Calculated properties

## CrMnCs₂O₄ in I4̄, no. 82
r²SCAN results
cell volume: 298.2 Å³
number of atoms in the cell: 16

## Y₃MgCa₂Te₃Se₃ in Cm, no. 8
MACE-MPA-0 (machine-learned potential) results
cell volume (24 atoms): 648.2 Å³